First-principles data

* Y2RhAl4Ge2 (I4/mmm): DFT-r2SCAN electric field gradient Vzz at Y 0.27 ×10²¹ V/m², Y quadrupolar asymmetry parameter ηQ 0.00, electric field gradient Vzz at Rh 3.51 ×10²¹ V/m², Rh quadrupolar asymmetry parameter ηQ 0.00, electric field gradient Vzz at Al 3.99 ×10²¹ V/m², Al quadrupolar asymmetry parameter ηQ 0.93
* SnMoO2 (No. 13): r2SCAN+U+rVV10 F_vib(50 K) 53 meV atom⁻¹, F_vib(100 K) 50 meV atom⁻¹, F_vib(200 K) 36 meV atom⁻¹, F_vib(298 K) 14 meV atom⁻¹, F_vib(600 K) -91 meV atom⁻¹, F_vib(1000 K) -289 meV atom⁻¹
* Rh2Co3 (No. 139), (101) surface, thickness t = 10.3 Å: WC total magnetic moment per atom 1.1 μ_B/atom
* Sr2IrZnC (P4/mmm): DFT-PBEsol (remark: without LO-TO splitting) highest phonon wavenumber at q = 0 (without LO–TO splitting) 733 cm^-1
* layered perovskite Li2La2Ti3O10: r2SCAN shifted to the HSE06 gap E_onset (direct absorption, α = 1/μm) 4.09 eV, calculated E_onset − Eg 0.46 eV, E_onset (direct absorption, α = 10/μm) 4.74 eV, coefficient of direct absorption for 589 nm light 0.00 per μm, ideal solar cell efficiency for a 0.5 μm thick absorber with direct absorption only 0.1 %
* ZnSnSi2O6 (C2/c): DFT-r2SCAN ΔEf -2.3 eV/atom
* HgGe2Bi2 (No. 139): r2SCAN+rVV10 cell volume per atom 30 Å³/atom
* ZnInGaO4 (R3m), Bi on Zn's site: DFT-HSE06 (remark: further charges may be stable) ε(3+/2+) − Ev 0.67 eV, Ec − ε(3+/2+) 2.35 eV, ε(2+/+) − Ev 1.07 eV, Ec − ε(2+/+) 1.96 eV, ε(+/0) − Ev 3.00 eV, Ec − ε(+/0) 0.03 eV
* IrIBr2 (No. 12), spin-unpolarized: r2SCAN+rVV10 cell volume per atom 29 Å³/atom
* Na2PdAuIn4 (Amm2): DFT-r2SCAN palladium 4d density of states at the Fermi energy per eV per palladium atom 0.19, gold 5d density of states at the Fermi energy per eV per gold atom 0.071, indium 5s density of states at the Fermi energy per eV per indium atom 0.079, indium 5p density of states at the Fermi energy per eV per indium atom 0.51
* K6O2S (No. 162), at p = 6 GPa: DFT-PBEsol calculated band gap 1.7 eV
* Ca2RuZn3 (No. 166): DFT-r2SCAN σ_abs/V for a small spherical nanoparticle in water at λ = 400–700 nm 16 μm²/μm³, σ_abs/V for a small spherical nanoparticle in water at λ = 700–1350 nm 5.0 μm²/μm³
* Ba2ZnIn7 (No. 115): DFT-r2SCAN barium 5d density of states at the Fermi energy per eV per barium atom 0.29, zinc 3d density of states at the Fermi energy per eV per zinc atom 0.007, indium 5s density of states at the Fermi energy per eV per indium atom 0.044, indium 5p density of states at the Fermi energy per eV per indium atom 0.28
* pyrite-type FeSe2, vacant Fe site (Va_Fe), in the growth limit that most favours this defect: r2SCAN with HSE06 band edges (remark: further charges may be stable) defect formation energy of the +4 charge state for EF at the valence band edge -3.45 eV, defect formation energy of the +3 charge state for EF at the valence band edge -2.65 eV, defect formation energy of the +2 charge state for EF at the valence band edge -1.60 eV, defect formation energy of the +1 charge state for EF at the valence band edge -0.43 eV, defect formation energy of the 0 charge state for EF at the valence band edge 0.90 eV, defect formation energy of the -1 charge state for EF at the valence band edge 2.34 eV
* AuGeSb (No. 198): DFT-r2SCAN lowest Γ-point phonon frequency excluding acoustic modes (imaginary reported as negative) 60.31 cm^-1
* BaY4Si5O17 (No. 11), (100) surface, top layer 2 O, then Y2O7: DFT-r2SCAN O surface-atom displacement along the outward normal, referenced to the slab center -0.02 Å
* Sc2InGaN4 (No. 65): DFT-r2SCAN ΔEf -1.1 eV/atom
* BaInAlF6 (P312): HSE06+BSE binding energy E_bind of the lowest momentum-direct exciton 1.057 eV, energy of the lowest optically active exciton 3.981 eV, refractive index at λ = 589 nm from the Bethe–Salpeter equation 1.762
* C10H8CoN14 (C2/c): r2SCAN+rVV10 cell volume per atom 11 Å³/atom
* TaTi2SiC4 (No. 156): AM05 cell volume per atom 12 Å³/atom
* Pd3Cu2Ag3 (No. 71): DFT-r2SCAN σ_abs/V for a small spherical nanoparticle in water at λ = 400–700 nm 22 μm²/μm³, σ_abs/V for a small spherical nanoparticle in water at λ = 700–1350 nm 5.1 μm²/μm³
* Zr2Pd2InP (I-42d), +2.25% biaxial strain in the (100) plane, other dimensions held: PET-MAD-S 1.6 (machine-learned potential) E(ε) − E(0) 15.81 meV atom⁻¹, average in-plane stress (σxx + σyy)/2 (tensile > 0) 5.392 GPa
* Sc2CuAg (No. 123): DFT-r2SCAN reflectance at a wavelength of 450 nm 33 %, reflectance at a wavelength of 550 nm 33 %, reflectance at a wavelength of 633 nm 45 %, reflectance at a wavelength of 650 nm 47 %
* GaNb3(PO4)6 (No. 146), at 300 kelvin: DFT-r2SCAN third-order force as a percentage of the second-order force for classical thermal displacements 13